With WC, we obtain for A15 Nb3Si (space group Pm-3n) (+0.5% uniaxial strain along [110]) a DOS within ~0.2 eV of E_F of 1.366 states/eV per atom.
With r²SCAN, we obtain for Cu2AgZn (space group P4/mmm) (lattice parameters set to Pd2AgZn values) a DOS within ~0.2 eV of E_F of 0.299 states/eV per atom and a mean carrier speed at the Fermi energy of 10.10 10⁵ m/s.
With r²SCAN, we obtain for Cu2HgSnSTe3 (space group Cm) (at p = 4.5 GPa) a DOS within ~0.2 eV of E_F of 0.039 states/eV per atom.
With HSE03, we obtain for KCu4P3 (space group R-3m) a DOS within ~0.2 eV of E_F of 0.378 states/eV per atom.
Calculations on Ti3MoIr2 (space group Cmmm) with r²SCAN yield a DOS within ~0.2 eV of E_F of 0.369 states/eV per atom, a direction-averaged ω_p of 3.502 eV and an orientationally averaged ρλ figure of merit of 19.08 10⁻¹⁶ Ω m².
With WC, we obtain for MnIr2Al3 (space group P4/mmm) ((110) in-plane biaxial strain of -3.6%) a DOS within ~0.2 eV of E_F of 0.424 states/eV per atom, a DOS spin polarization near E_F of -67.70 % and a largest local spin magnetic moment μ_spin of 1.408 μ_B.
Calculations on ordered Nb0.8Ta0.2W (space group P4/mmm) with LDA yield a DOS within ~0.2 eV of E_F of 0.660 states/eV per atom.
Calculations on Mn4Ni5 (space group I4/m) with PBEsol yield a DOS within ~0.2 eV of E_F of 1.688 states/eV per atom, a DOS spin polarization near E_F of 3.06 % and a largest local spin magnetic moment μ_spin of 0.296 μ_B.
With PBEsol, we obtain for Hf3Pd2NiGaAl2 (space group Amm2) a DOS within ~0.2 eV of E_F of 0.343 states/eV per atom, a polycrystalline shear modulus in the Voigt-Reuss-Hill approximation of 73.44 GPa, an E_Hill of 190.7 GPa, a Poisson's ratio from the Hill-averaged bulk and shear moduli of 0.298, a polycrystalline longitudinal sound velocity of 4.931 km/s and a shear sound speed (polycrystalline) of 2.645 km/s.
With LDA, we obtain for Nb5Mo3 (space group P4/mmm) (at 20 GPa) (remark: doubtful: the k-mesh, or the interpolation on it, may be too coarse) a DOS within ~0.2 eV of E_F of 0.657 states/eV per atom.
Calculations on Mg2Cu3S4Te (space group R3m) (ε_[0001] = +3%, uniaxial) with PBEsol yield a DOS within ~0.2 eV of E_F of 0.599 states/eV per atom, an E_strain of 4.706 meV atom⁻¹ and a uniaxial stress (tension positive) of 2.579 GPa.
With PBEsol, we obtain for Hg2GeSiAs4 (space group I-42m) (lattice parameters set to Cd2GeSiAs4 values) a DOS within ~0.2 eV of E_F of 0.216 states/eV per atom.
Calculations on NiZnAs (space group F-43m) with PBEsol yield a DOS within ~0.2 eV of E_F of 0.399 states/eV per atom and a mean carrier speed at the Fermi energy of 7.192 10⁵ m/s.
With WC, we obtain for Ti3InB (space group Pm-3m) a DOS within ~0.2 eV of E_F of 0.727 states/eV per atom.
Calculations on Ti2W3 (space group R-3m) ((0001) in-plane biaxial strain of +3%) with r2SCAN+rVV10 yield a DOS within ~0.2 eV of E_F of 1.092 states/eV per atom.
With rSCAN, we obtain for Ru2CuNi (space group Pmm2) (lattice parameters set to Ru2PtNi values) a DOS within ~0.2 eV of E_F of 0.990 states/eV per atom and a mean carrier speed at the Fermi energy of 3.311 10⁵ m/s.